Simulation summary

Cd3ZnTe4 [P-43m] was studied in Stillinger-Weber (force field), where its volume of the conventional unit cell equals 260.2 Å³, its number of formula units Z equals 1 and its volume per atom equals 32.52 Å³.
Within HSE06+D3(BJ), ordered TaSe1.75S0.25 [#8] is found to have a unit cell volume (24 atoms) of 483.6 Å³.
Al4AsSb3 [#25] was studied in PET-MAD-S 1.6 (machine-learned potential), where its volume of the conventional unit cell equals 222.3 Å³, its number of formula units Z equals 1 and its volume per atom equals 27.78 Å³.
Se3SnSr2 [#164] was studied in MACE-MPA-0 (machine-learned potential), where its unit cell volume (Z = 1) equals 183.2 Å³ and its volume per atom equals 30.54 Å³.
Within r2SCAN, Hf3SnB8O20 [P1] is found to have a volume of the conventional unit cell (Z = 1) of 271.7 Å³.
tetragonal C2Ce [#139] was studied in PET-OMATPES (a learned potential that was trained on r2SCAN), at its own relaxed structure and not DFT's, where its unit cell volume equals 93.90 Å³ and its number of formula units Z equals 2.
Within r2SCAN, Cu6Ni4Pt4Sb5 [#82] is found to have a volume of the conventional unit cell (38 atoms) of 571.9 Å³ and a volume per atom of 15.05 Å³.
NiV2 [#225] was studied in PBE, where its unit cell volume (Z = 4) equals 174.3 Å³.
Within r2SCAN, HfFe5 [R-3m] is found to have a unit cell volume (hexagonal axes) of 483.1 Å³ and a number of atoms in the cell of 36.
Within LDA, AlCu2GaO4 [#187] is found to have a cell volume of 162.1 Å³ and a number of formula units Z of 2.
Within r2SCAN+rVV10, InIrSe3 [C2] is found to have a unit cell volume (Z = 4) of 473.0 Å³ and a volume per atom of 23.65 Å³.
Within PBEsol, AuC4Cs2N4Rb [#9] is found to have a conventional cell volume (Z = 4) of 1148 Å³.